First-principles data

Within PBEsol, rhombohedral AgBr3 in R-3m, rhombohedral is found to have a unit cell volume (hexagonal axes, Z = 3) of 361.2 Å³.
tetragonal Ni6SnTe2 in I4mm, tetragonal was studied in MACE-MPA-0 (machine-learned potential), where its unit cell volume (Z = 2) equals 278.1 Å³.
Within HSE06+D3(BJ), monoclinic ordered HfSe1.25S0.75 in Pm, monoclinic is found to have a unit cell volume of 277.5 Å³ and a number of atoms in the cell of 12.
hexagonal Zr2Se in P63/mmc, hexagonal was studied in r²SCAN, where its unit cell volume equals 131.6 Å³ and its number of formula units Z equals 2.
V4SiO6 in Pnma was studied in r2SCAN+U, where its unit cell volume (44 atoms) equals 431.6 Å³.
Within HSEsol, tetragonal Y2ScAg in P4mm, tetragonal is found to have a unit cell volume (4 atoms) of 105.0 Å³ and a volume per atom of 26.25 Å³.
Ga3V3N8 in P-6 was studied in SevenNet-0 (machine-learned potential), where its unit cell volume (14 atoms) equals 189.5 Å³ and its volume per atom equals 13.54 Å³.
bcc Fe was studied in AM05, where its unit cell volume (2 atoms) equals 21.55 Å³.
smithsonite (ZnCO3) was studied in AM05, where its unit cell volume (hexagonal axes, Z = 6) equals 281.6 Å³ and its volume per atom equals 9.386 Å³.
tetragonal Mn2GeS4 in I-42m, tetragonal was studied in PBEsol, where its unit cell volume equals 287.8 Å³, its number of formula units Z equals 2 and its volume per atom equals 20.56 Å³.
Within r²SCAN, rhombohedral Pt5Au3 in R-3m, rhombohedral is found to have a unit cell volume (hexagonal axes) of 385.7 Å³, a number of atoms in the cell of 24 and a volume per atom of 16.07 Å³.
Ag8Sn in I4/mmm was studied in PET-OMat-S (machine-learned potential), where its unit cell volume (18 atoms) equals 333.3 Å³.